Simulation summary

[MS2] hcp rubidium (P63/mmc, hexagonal) (remark: doubtful: it includes the strain energy of another functional's geometry): energy relative to the body-centred cubic (bcc) structure = 2.60 meV per atom